Q: What does hybrid DFT (HSE06) give for TiCuAl6 in Fm-3m?
A: The Voigt-Reuss-Hill Poisson ratio ν_VRH is 0.254, the longitudinal wave velocity of the polycrystalline aggregate is 7.166 km/s, the S-wave velocity of the polycrystalline material is 4.117 km/s and the Debye temperature from elastic constants is 548.5 K.

Task: estimate the DFT (r2SCAN) result for Nb3Ru in Pm-3n.
Answer: Voigt-Reuss-Hill Poisson ratio ν_VRH 0.344, longitudinal wave velocity of the polycrystalline aggregate 5.889 km/s, S-wave velocity of the polycrystalline material 2.871 km/s and Debye temperature from elastic constants 373.7 K